Calculated properties

With r²SCAN, we obtain for Rh3Ta2Mg in P4/mmm, no. 123 a mean Bader charge (Mg) of 1.58 e, a mean Bader charge (Ta) of 1.25 e and a mean Bader charge (Rh) of -1.36 e. With r²SCAN, we obtain for ZrInSeS in R3m, no. 160 a mean Bader charge (In) of 0.43 e, a mean Bader charge (Zr) of 1.96 e, a mean Bader charge (Se) of -1.12 e and a mean Bader charge (S) of -1.26 e. With r²SCAN, we obtain for AlMn6Si in P4/mmm, no. 123 a mean Bader charge (Mn) of -0.01 e, a mean Bader charge (Al) of 0.80 e and a mean Bader charge (Si) of -0.75 e. With r²SCAN, we obtain for TlBi(SeO4)2 in R-3 a mean Bader charge (Tl) of 0.87 e, a mean Bader charge (Bi) of 2.17 e, a mean Bader charge (Se) of 2.95 e and a mean Bader charge (O) of -1.12 e. Calculations on BiSn4Au3Sr2 in P-4m2, no. 115 with r²SCAN yield a mean Bader charge (Sr) of 1.45 e, a mean Bader charge (Au) of -1.10 e, a mean Bader charge (Sn) of 0.14 e and a mean Bader charge (Bi) of -0.16 e. With r2SCAN+rVV10, we obtain for C6H6Au2N4Sn in C2/c a mean Bader charge (Au) of 0.34 e, a mean Bader charge (Sn) of 2.06 e, a mean Bader charge (C) of 0.47 e, a mean Bader charge (N) of -1.47 e and a mean Bader charge (H) of 0.05 e. With r2SCAN+rVV10, we obtain for PaSr2S4 in Pbam, no. 55 a mean Bader charge (Sr) of 1.54 e, a mean Bader charge (Pa) of 2.26 e and a mean Bader charge (S) of -1.33 e. Calculations on La2CuIrO6 in C2/m with r2SCAN+U yield a mean Bader charge (La) of 2.15 e, a mean Bader charge (Cu) of 1.18 e, a mean Bader charge (Ir) of 1.72 e and a mean Bader charge (O) of -1.20 e.